## La$_{2}$SnO$_{2}$S$_{3}$ [Pnma], electron carriers
r²SCAN + spin-orbit coupling results
maximum PF/τ at 300 K with a Seebeck coefficient of at least 100 μV/K in magnitude: 2.6 ×10¹⁰ W/(m K² s)
maximum PF/τ at 600 K with a Seebeck coefficient of at least 100 μV/K in magnitude: 7.6 ×10¹⁰ W/(m K² s)

## F6 Hg3 Se2 U1 [C2/m, No. 12]
r²SCAN+rVV10 results
cell volume per atom: 20.3 Å³/atom